DFT results

We ran HSE06 hybrid DFT on the magnesium–lutetium complex (Mg_Hf–Lu_Hf) in m-hafnium(IV) oxide and found that its net spin magnetic moment m_s at defect charge -3 is 0 μB.